Holes in SmOF (R-3m) was studied in r2SCAN + SOC, where its largest ratio of power factor to scattering time at 300 K equals 18 ×10¹⁰ W/(m K² s), its largest ratio of power factor to scattering time at 600 K equals 31 ×10¹⁰ W/(m K² s) and its largest ratio of power factor to scattering time at 900 K equals 36 ×10¹⁰ W/(m K² s).
Holes in GaSbO4 (Cmmm) was studied in r2SCAN + SOC, where its largest ratio of power factor to scattering time at 300 K equals 4.9 ×10¹⁰ W/(m K² s), its largest ratio of power factor to scattering time at 600 K equals 14 ×10¹⁰ W/(m K² s) and its largest ratio of power factor to scattering time at 900 K equals 25 ×10¹⁰ W/(m K² s).
Holes in ordered In₀.₅Al₀.₅N (Pmc2₁) was studied in r2SCAN + SOC, where its largest ratio of power factor to scattering time at 300 K equals 8.0 ×10¹⁰ W/(m K² s), its largest ratio of power factor to scattering time at 600 K equals 22 ×10¹⁰ W/(m K² s) and its largest ratio of power factor to scattering time at 900 K equals 44 ×10¹⁰ W/(m K² s).
Electrons in CaBi₂Se₄ (R-3m) was studied in r2SCAN + SOC (remark: The undoped crystal's own electrons and holes change the coefficient by 10 μV/K or more up to 10¹⁸ per cm³ at 600 K and up to 10¹⁹ at 900 K, and the second set's often at heavier doping and lower temperature too. Those values hang on the gap, and on giving electrons and holes the same relaxation time. r2SCAN usually makes a gap too narrow. HSE06 gives these bands a gap of 0.58 eV), where its largest ratio of power factor to scattering time at 300 K equals 2.0 ×10¹⁰ W/(m K² s).
Holes in ordered Hg₀.₅Zn₀.₅Te (P-4m2) was studied in HSE06 + SOC, where its largest ratio of power factor to scattering time at 300 K equals 4.8 ×10¹⁰ W/(m K² s), its largest ratio of power factor to scattering time at 600 K equals 15 ×10¹⁰ W/(m K² s) and its largest ratio of power factor to scattering time at 900 K equals 28 ×10¹⁰ W/(m K² s).
Holes in Ca₃Ga₂O₆ (I4/mmm) was studied in HSE06 + SOC, where its largest ratio of power factor to scattering time at 300 K equals 5.9 ×10¹⁰ W/(m K² s), its largest ratio of power factor to scattering time at 600 K equals 25 ×10¹⁰ W/(m K² s) and its largest ratio of power factor to scattering time at 900 K equals 50 ×10¹⁰ W/(m K² s).
Electrons in Cu₂HgSiSe₄ (I-42m) was studied in HSE06 + SOC, where its largest ratio of power factor to scattering time at 300 K equals 2.9 ×10¹⁰ W/(m K² s), its largest ratio of power factor to scattering time at 600 K equals 10 ×10¹⁰ W/(m K² s) and its largest ratio of power factor to scattering time at 900 K equals 21 ×10¹⁰ W/(m K² s).
Electrons in Sc2Ir5SiB2 (P4/mbm) was studied in r2SCAN + SOC (remark: The undoped crystal's own electrons and holes change the coefficient by 10 μV/K or more up to 10²¹ per cm³ at 300 K, up to 10²¹ at 600 K and up to 10²¹ at 900 K, and the second set's often at heavier doping and lower temperature too. Those values hang on the overlap, and on giving electrons and holes the same relaxation time. r2SCAN can close a real gap. HSE06 gives these bands no gap), where its largest ratio of power factor to scattering time at 300 K equals 7.7 ×10¹⁰ W/(m K² s), its largest ratio of power factor to scattering time at 600 K equals 28 ×10¹⁰ W/(m K² s) and its largest ratio of power factor to scattering time at 900 K equals 52 ×10¹⁰ W/(m K² s).
Holes in tantalum(IV) oxide (I4₁/a) was studied in HSE06 + SOC (remark: The holes are so heavy that they may hop rather than move in bands, which the calculation assumes), where its largest ratio of power factor to scattering time at 300 K equals 5.1 ×10¹⁰ W/(m K² s), its largest ratio of power factor to scattering time at 600 K equals 14 ×10¹⁰ W/(m K² s) and its largest ratio of power factor to scattering time at 900 K equals 19 ×10¹⁰ W/(m K² s).
Within r2SCAN + SOC, holes in SrZnAsF (P4/nmm) (remark: The undoped crystal's own electrons and holes change the coefficient by 10 μV/K or more up to 10¹⁸ per cm³ at 900 K, and the second set's often at heavier doping and lower temperature too. Those values hang on the gap, and on giving electrons and holes the same relaxation time. r2SCAN usually makes a gap too narrow. HSE06 gives these bands a gap of 1.42 eV) is found to have a maximum power factor per unit relaxation time (PF/τ) for Seebeck magnitudes ≥ 100 μV/K at 300 K of 17 ×10¹⁰ W/(m K² s).
Holes in Ga3BN4 (Cm) was studied in HSE06 + SOC, where its maximum power factor per unit relaxation time (PF/τ) for Seebeck magnitudes ≥ 100 μV/K at 300 K equals 5.1 ×10¹⁰ W/(m K² s).
Within r2SCAN + SOC, electrons in Yb₂CdSb₂ (Cmc2₁) (remark: The undoped crystal's own electrons and holes change the coefficient by 10 μV/K or more up to 10²⁰ per cm³ at 300 K, up to 10²¹ at 600 K and up to 10²¹ at 900 K, and the second set's often at heavier doping and lower temperature too. Those values hang on the overlap, and on giving electrons and holes the same relaxation time. r2SCAN can close a real gap. HSE06 gives these bands no gap) is found to have a largest ratio of power factor to scattering time at 300 K of 8.2 ×10¹⁰ W/(m K² s), a largest ratio of power factor to scattering time at 600 K of 20 ×10¹⁰ W/(m K² s) and a largest ratio of power factor to scattering time at 900 K of 33 ×10¹⁰ W/(m K² s).
Within r2SCAN + SOC, electrons in diyttrium tricarbide (I-43d) (remark: The undoped crystal's own electrons and holes change the coefficient by 10 μV/K or more up to 10²¹ per cm³ at 300 K, up to 10²¹ at 600 K and up to 10²¹ at 900 K, and the second set's often at heavier doping and lower temperature too. Those values hang on the overlap, and on giving electrons and holes the same relaxation time. r2SCAN can close a real gap. HSE06 gives these bands no gap) is found to have a largest ratio of power factor to scattering time at 300 K of 4.3 ×10¹⁰ W/(m K² s), a largest ratio of power factor to scattering time at 600 K of 8.8 ×10¹⁰ W/(m K² s) and a largest ratio of power factor to scattering time at 900 K of 10 ×10¹⁰ W/(m K² s).
Within HSE06 + SOC, holes in layered perovskite Ca₃Ti₂O₇ (remark: The holes are so heavy that they may hop rather than move in bands, which the calculation assumes) is found to have a largest ratio of power factor to scattering time at 300 K of 14 ×10¹⁰ W/(m K² s) and a largest ratio of power factor to scattering time at 900 K of 18 ×10¹⁰ W/(m K² s).
Holes in ordered ZnSe₀.₈S₀.₂ (R3m) was studied in r2SCAN + SOC, where its maximum power factor per unit relaxation time (PF/τ) for Seebeck magnitudes ≥ 100 μV/K at 300 K equals 3.4 ×10¹⁰ W/(m K² s) and its maximum power factor per unit relaxation time (PF/τ) for Seebeck magnitudes ≥ 100 μV/K at 600 K equals 15 ×10¹⁰ W/(m K² s).
Electrons in scandium sesquitelluride (P2₁/m) was studied in r2SCAN + SOC (remark: The undoped crystal's own electrons and holes change the coefficient by 10 μV/K or more up to 10¹⁸ per cm³ at 300 K, up to 10¹⁹ at 600 K and up to 10²⁰ at 900 K, and the second set's often at heavier doping and lower temperature too. Those values, of which some even have their sign reversed, hang on the gap, and on giving electrons and holes the same relaxation time. r2SCAN usually makes a gap too narrow. HSE06 gives these bands a gap of 0.56 eV), where its largest ratio of power factor to scattering time at 300 K equals 19 ×10¹⁰ W/(m K² s), its largest ratio of power factor to scattering time at 600 K equals 40 ×10¹⁰ W/(m K² s) and its largest ratio of power factor to scattering time at 900 K equals 51 ×10¹⁰ W/(m K² s).
Electrons in mullite-type Al₅O₆(BO₃) was studied in r2SCAN + SOC, where its largest ratio of power factor to scattering time at 300 K equals 2.9 ×10¹⁰ W/(m K² s), its largest ratio of power factor to scattering time at 600 K equals 8.1 ×10¹⁰ W/(m K² s) and its largest ratio of power factor to scattering time at 900 K equals 15 ×10¹⁰ W/(m K² s).
Holes in Dion–Jacobson RbLaNb₂O₇ (Imma) was studied in HSE06 + SOC (remark: The holes are so heavy that they may hop rather than move in bands, which the calculation assumes), where its largest ratio of power factor to scattering time at 300 K equals 9.1 ×10¹⁰ W/(m K² s), its largest ratio of power factor to scattering time at 600 K equals 14 ×10¹⁰ W/(m K² s) and its largest ratio of power factor to scattering time at 900 K equals 18 ×10¹⁰ W/(m K² s).
Within HSE06 + SOC, holes in BiPd2O4 (P-1) is found to have a largest ratio of power factor to scattering time at 300 K of 34 ×10¹⁰ W/(m K² s), a largest ratio of power factor to scattering time at 600 K of 53 ×10¹⁰ W/(m K² s) and a largest ratio of power factor to scattering time at 900 K of 64 ×10¹⁰ W/(m K² s).
Holes in pyrochlore cadmium pyrotantalate was studied in r2SCAN + SOC, where its largest ratio of power factor to scattering time at 300 K equals 36 ×10¹⁰ W/(m K² s), its largest ratio of power factor to scattering time at 600 K equals 44 ×10¹⁰ W/(m K² s) and its largest ratio of power factor to scattering time at 900 K equals 45 ×10¹⁰ W/(m K² s).
Within HSE06 + SOC, holes in HfSnSi₂O₇ (C2) is found to have a largest ratio of power factor to scattering time at 300 K of 13 ×10¹⁰ W/(m K² s), a largest ratio of power factor to scattering time at 600 K of 26 ×10¹⁰ W/(m K² s) and a largest ratio of power factor to scattering time at 900 K of 30 ×10¹⁰ W/(m K² s).
Within r2SCAN + SOC, holes in bismuthinite (bismuth trisulfide) (remark: The undoped crystal's own electrons and holes change the coefficient by 10 μV/K or more up to 10¹⁸ per cm³ at 900 K, and the second set's often at heavier doping and lower temperature too. Those values hang on the gap, and on giving electrons and holes the same relaxation time. r2SCAN usually makes a gap too narrow) is found to have a largest ratio of power factor to scattering time at 300 K of 8.1 ×10¹⁰ W/(m K² s), a largest ratio of power factor to scattering time at 600 K of 20 ×10¹⁰ W/(m K² s) and a largest ratio of power factor to scattering time at 900 K of 31 ×10¹⁰ W/(m K² s).
Within r2SCAN + SOC, holes in LaAgTeS (R-3m) is found to have a maximum power factor per unit relaxation time (PF/τ) for Seebeck magnitudes ≥ 100 μV/K at 600 K of 9.9 ×10¹⁰ W/(m K² s).
Within r2SCAN + SOC, holes in TlLuTe2 (R-3m) (remark: The undoped crystal's own electrons and holes change the coefficient by 10 μV/K or more up to 10¹⁸ per cm³ at 900 K, and the second set's often at heavier doping and lower temperature too. Those values hang on the gap, and on giving electrons and holes the same relaxation time. r2SCAN usually makes a gap too narrow. HSE06 gives these bands a gap of 0.79 eV) is found to have a largest ratio of power factor to scattering time at 300 K of 1.8 ×10¹⁰ W/(m K² s), a largest ratio of power factor to scattering time at 600 K of 4.9 ×10¹⁰ W/(m K² s) and a largest ratio of power factor to scattering time at 900 K of 8.9 ×10¹⁰ W/(m K² s).
Within HSE06 + SOC, electrons in reidite (ZrSiO4) (I41/a) (remark: The electrons are so heavy that they may hop rather than move in bands, which the calculation assumes) is found to have a largest ratio of power factor to scattering time at 300 K of 18 ×10¹⁰ W/(m K² s), a largest ratio of power factor to scattering time at 600 K of 21 ×10¹⁰ W/(m K² s) and a largest ratio of power factor to scattering time at 900 K of 21 ×10¹⁰ W/(m K² s).
Holes in BaAs2F8 (C2/m) was studied in r2SCAN + SOC, where its largest ratio of power factor to scattering time at 300 K equals 11 ×10¹⁰ W/(m K² s), its largest ratio of power factor to scattering time at 600 K equals 16 ×10¹⁰ W/(m K² s) and its largest ratio of power factor to scattering time at 900 K equals 18 ×10¹⁰ W/(m K² s).
Within r2SCAN + SOC, electrons in BiInO3 (Pna21) is found to have a largest ratio of power factor to scattering time at 300 K of 14 ×10¹⁰ W/(m K² s), a largest ratio of power factor to scattering time at 600 K of 23 ×10¹⁰ W/(m K² s) and a largest ratio of power factor to scattering time at 900 K of 26 ×10¹⁰ W/(m K² s).
Within r2SCAN + SOC, electrons in Ca₂Ir₂Si (C2/c) (remark: The undoped crystal's own electrons and holes change the coefficient by 10 μV/K or more up to 10²¹ per cm³ at 300 K, up to 10²¹ at 600 K and up to 10²¹ at 900 K, and the second set's often at heavier doping and lower temperature too. Those values hang on the overlap, and on giving electrons and holes the same relaxation time. HSE06 gives these bands no gap) is found to have a largest ratio of power factor to scattering time at 300 K of 0.88 ×10¹⁰ W/(m K² s), a largest ratio of power factor to scattering time at 600 K of 2.7 ×10¹⁰ W/(m K² s) and a largest ratio of power factor to scattering time at 900 K of 3.8 ×10¹⁰ W/(m K² s).
Holes in Ca4Al6O12Te (I-43m) was studied in HSE06 + SOC (remark: The holes are so heavy that they may hop rather than move in bands, which the calculation assumes), where its largest ratio of power factor to scattering time at 300 K equals 4.0 ×10¹⁰ W/(m K² s), its largest ratio of power factor to scattering time at 600 K equals 2.6 ×10¹⁰ W/(m K² s) and its largest ratio of power factor to scattering time at 900 K equals 1.9 ×10¹⁰ W/(m K² s).
Within r2SCAN + SOC, electrons in YHfF₇ (P2₁) is found to have a largest ratio of power factor to scattering time at 300 K of 8.1 ×10¹⁰ W/(m K² s), a largest ratio of power factor to scattering time at 600 K of 13 ×10¹⁰ W/(m K² s) and a largest ratio of power factor to scattering time at 900 K of 13 ×10¹⁰ W/(m K² s).
Electrons in Sn3SeS2 (P-3m1) was studied in r2SCAN + SOC (remark: The undoped crystal's own electrons and holes change the coefficient by 10 μV/K or more up to 10¹⁸ per cm³ at 300 K, up to 10¹⁹ at 600 K and up to 10²⁰ at 900 K, and the second set's often at heavier doping and lower temperature too. Those values hang on the gap, and on giving electrons and holes the same relaxation time. r2SCAN usually makes a gap too narrow. HSE06 gives these bands a gap of 0.16 eV), where its largest ratio of power factor to scattering time at 600 K equals 52 ×10¹⁰ W/(m K² s) and its largest ratio of power factor to scattering time at 900 K equals 78 ×10¹⁰ W/(m K² s).
Within r2SCAN + SOC, electrons in Ti₂GeO₆ (P4₂/mnm) is found to have a largest ratio of power factor to scattering time at 300 K of 7.5 ×10¹⁰ W/(m K² s), a largest ratio of power factor to scattering time at 600 K of 21 ×10¹⁰ W/(m K² s) and a largest ratio of power factor to scattering time at 900 K of 33 ×10¹⁰ W/(m K² s).